crystal	symmetry	method	volume [Å³/atom]
AlGaV	I4/mmm	r2SCAN	15.2
WZrO5	P-1	r2SCAN+rVV10	12.1